orthorhombic KPSeS2 (Immm) by r²SCAN+rVV10 shifted to the HSE06 gap -> computed excess of the optical onset over the energy gap 0.23 eV, direct absorption onset at α = 10 μm⁻¹ 2.95 eV, direct absorption coefficient at 589 nm 0.00 per μm, maximum theoretical PV efficiency for a 0.5-micrometer-thick absorber (direct absorption only) 13.6 %